DFT results

CaGa2Se4 (calcium selenogallate) [I422], Ga-on-Se antisite; r2SCAN+rVV10 with HSE06 band edges (remark: further charges may be stable); trap level Et − Ev (-/0) 1.75 eV; trap depth Ec − Et (-/0) 0.88 eV
TlNiTcF6 [Imma]; r2SCAN+U; splitting between the top valence band and the next same-spin band 0.77 eV
F-43m BAs(110) on Cmcm Sr2Ta2O7(010); r2SCAN+rVV10; work of separation W_sep 0.36 J m-2; minimum atom–atom distance between film and substrate 3.01 Å; interfacial dipole -0.31 eV
Li3Y2AcS6 [C2/m]; DFT (r2SCAN); avg. Bader vol. (Li) 4.1 Å³; avg. Bader vol. (Y) 14.4 Å³; avg. Bader vol. (Ac) 23.8 Å³; avg. Bader vol. (S) 33.5 Å³
YbGa2 [P6/mmm]; DFT (r2SCAN); electronic density of states at the Fermi level N(EF) 0.67 per eV per atom
Sc4Ni2Ga5 [P2/m]; DFT (r2SCAN); unscreened free-electron (Drude) plasma energy 4.08 eV; smallest eigenvalue of the unscreened plasma frequency tensor 2.89 eV; first (lowest) plasmon energy 14.19 eV; −ε′/ε″ (633 nm) 0.26; solar absorptivity of the opaque material 38 %; visible light transmittance of a 10 nm film 29 %
Ba2AuP [I41/amd]; r2SCAN+rVV10; bulk elastic modulus 32 GPa
Mg(OH)2 (magnesium hydroxide) [P-3m1]; r2SCAN+rVV10; strain ε of the layer when freed from the bulk -0.2 %; layer-to-layer distance in the crystal 4.61 Å; min. interlayer contact length 1.91 Å